Computed values

Al₂GaZnCa (I4mm); r²SCAN; states at the Fermi level: 0.19 per eV per atom
Ga₄MgSc₅ (P4/mmm); r²SCAN (remark: metallic, and in good metals electrons carry most of the heat); bulk over shear modulus: 1.98; longitudinal sound speed: 5.24 km/s; transverse sound speed: 2.88 km/s; mean sound speed: 3.21 km/s; Debye temperature: 355 K; minimum lattice thermal conductivity: 0.85 W/(m K)